DFT results

formula & symmetry & theory & wavelength (dip in reflectance) [nm] & reflectance (dip in reflectance) [%] \\
\hline
SrZn3Ga2 & C2/m & DFT-r2SCAN & 670 & 58 \\
Ba3Pd2Ag2Zn4 & P-3m1 & DFT-r2SCAN & 400 & 48 \\